trigonal Mg₃In₂N₄ (space group P3̄m1) | a learned potential, harmonic, at constant volume, on a structure that the potential relaxed and DFT didn't | harmonic heat capacity at 298 K by a learned potential: 172.8 J/(mol K)
cubic LiPtAl₂ (space group Fm3̄m) | DFT-PBEsol | lowest optical phonon at the zone centre (negative if imaginary): 196.5 cm⁻¹ | mean linear thermal expansion coefficient at 300 K: 11.56 10⁻⁶/K | mean Grüneisen parameter at 300 K: 1.781 | heat capacity at constant pressure at 300 K: 88.28 J/(mol K) | entropy at 298.15 K: 100.28 J/(mol K)
SrTmPb (space group I4/mmm) | PET-OMat, quasi-harmonic to first order, at constant pressure (on a structure that the potential relaxed and DFT didn't) | heat capacity at constant pressure at 300 K by a learned potential: 75.3 J/(mol K)
cubic TiTaW₂ (space group Fm3̄m) | PET-OMAD, quasi-harmonic to first order, at constant pressure (on a structure that the potential relaxed and DFT didn't) | heat capacity at constant pressure at 300 K by a learned potential: 96.0 J/(mol K)